| compound | space group | system | functional | interstitial Cu migration barrier along the lowest-energy path [eV] |
|---|---|---|---|---|
| NaLa2SbO6 | P2_1/c, no. 14 | ion: Cu, by: interstitial, directions: 1 | r2SCAN+U (on a learned potential's structures, which DFT didn't relax again where its forces were small, with any size correction from that potential's own relaxations) | 0.71 |
| MoPO4 | Cmcm | ion: Cu, by: interstitial, directions: 1 | r2SCAN (on a learned potential's structures, which DFT didn't relax again where its forces were small, with any size correction from that potential's own relaxations) | 2.01 |